DFT results

1. Ag2 Cr1 O5 (#15): DFT-r2SCAN enthalpy of formation -0.95 eV atom⁻¹
2. B1 Cu4 P1 (#123): DFT-r2SCAN crystallographic density D_x 6.876 g/cm³, mean nearest-neighbor separation 2.212 Å, lattice parameter a 3.623 Å, cell parameter along the c axis 5.446 Å, average distance from the Cu site to its 10 nearest neighbors 2.477 Å
3. SnNb2O6 (C2/c): DFT-r2SCAN crystallographic density D_x 5.67 g/cm³, energy relative to competing phases -29 meV atom⁻¹, crystal binding energy relative to isolated atoms 6.27 eV atom⁻¹
4. Bi1 La2 O5 (#5): DFT-r2SCAN electron m* at 7° relative to [101] 0.60 m0, electron m* (∥ b) 1.8 m0, electron m* at 8° relative to [10−1] 2.0 m0
5. BaLa2MgSe5 (I4/mcm): DFT-HSE06 mean atomic volume 28.0 Å³/atom
6. a-In0.69Sn0.21Zn0.1O1.555: r²SCAN+rVV10 (remark: a learned potential made the glass) mass density ρ_m 6.73 g/cm³
7. Bi1 Te4 Y5 (#71): r²SCAN+rVV10 bare intraband plasma frequency ħω_p 4.89 eV, unscreened plasma energy (minimum over polarisation directions) 4.47 eV, energy of the lowest plasmon mode 15.78 eV, α_s (opaque sample) 50 %, visible light transmission (VLT) through a 10 nm film 66 %, spectral width of the hyperbolic regime 0.00 eV
8. C6H14ClNO6 (#4): r²SCAN+rVV10 energy above the hull (EAH) 428 meV atom⁻¹, crystal binding energy relative to isolated atoms 4.02 eV atom⁻¹, crystallographic density D_x 1.59 g/cm³
9. In1 Mg1 Pd1 Pt1 (#216): DFT-r2SCAN bare intraband plasma frequency ħω_p 7.63 eV, energy of the lowest plasmon mode 14.21 eV, plasmonic quality factor −ε_1/ε_2 at 633 nm 1.5, α_s (opaque sample) 26 %, visible light transmission (VLT) through a 10 nm film 55 %, average interband contribution to Im(ε) in the 800–2500 nm range 14
10. Sc3Ru2Ga (P4/mmm): DFT-r2SCAN modulus of rigidity 60.2 GPa, E 155 GPa, Poisson ratio 0.29, crystallographic density D_x 6.57 g/cm³, K 123 GPa, universal anisotropic index 0.07
11. Cmcm NiB(111) on P63mc GaN(10-10): r²SCAN+rVV10 (remark: this method failed a lab check: work of separation) work per unit area to separate the interface into two free surfaces 2.39 J m⁻²
12. Ca2Pd2Zn15 (R-3m): DFT-r2SCAN spectral width of the hyperbolic regime 0.00 eV, average interband contribution to Im(ε) in the 800–2500 nm range 70
13. NiGa (P6/mmm): DFT-r2SCAN elastic modulus c11 278 GPa, elastic modulus c12 101 GPa, elastic modulus c13 70.7 GPa, elastic modulus c33 281 GPa, elastic modulus c44 65.6 GPa
14. thorium nitride bromide (#129), T = 300 K: r²SCAN+rVV10 median phonon group velocity (heat-carrying modes, κ_max direction) 2.0 km/s, median lifetime of heat-carrying phonons along the direction of highest thermal conductivity 11 ps
15. Co2CrV3(PO4)6 (P1): r²SCAN+U energy above the hull (EAH) 10 meV atom⁻¹, crystallographic density D_x 3.47 g/cm³
16. Ag1 Ca2 Rh5 Si2 (#127): DFT-r2SCAN enthalpy of formation -0.67 eV atom⁻¹
17. PtCd2Ga (P63/mmc): DFT-r2SCAN bare intraband plasma frequency ħω_p 5.97 eV, unscreened plasma energy (minimum over polarisation directions) 2.99 eV, energy of the lowest plasmon mode 12.12 eV, α_s (opaque sample) 39 %, visible light transmission (VLT) through a 10 nm film 17 %, spectral width of the hyperbolic regime 0.44 eV
18. La2Ce2C2Br5 (C2/m): r²SCAN+rVV10 mean atomic volume 26.6 Å³/atom
19. F6 Hg1 K2 Mg1 (#225): DFT-r2SCAN m_e* (DOS) 0.64 m0, effective density of states in the conduction band at 300 K 1.3e+19 per cm³, energy of the next conduction band above the lowest one 4.95 eV, effective hole mass 5.9 m0, DOS effective mass m*_DOS (holes) 21 m0, N_v at 300 K 2.3e+21 per cm³
20. BaGa4Sb2O12 (I4/m): DFT-r2SCAN largest ω_LO among the polar modes 786 cm-1
21. B3 beryllium telluride, temperature: 600, bands: hse06, carriers: electrons, doping: 19: phonons at Γ and the response to a field (r²SCAN+rVV10) zero-frequency dielectric constant ε(0) given to AMSET 8.1, effective polar-mode energy E_po 62 meV
22. tetragonal ZrO2 (101) with a Bi2Se3 (0001) overlayer: r²SCAN+rVV10 work per unit area to separate the interface into two free surfaces 0.308 J m⁻², minimum atom–atom distance between film and substrate 3.06 Å, interface dipole potential step ΔV -0.0869 eV
23. amorphous Ta2O5-doped HfO2 (24.2 mol% Ta2O5): DFT-r2SCAN (remark: a learned potential made the glass) DC dielectric constant 18.464
24. Ba1 Co1 Er2 O5 (#62): r²SCAN+U average spin moment per Co atom including induced moments 3 μ_B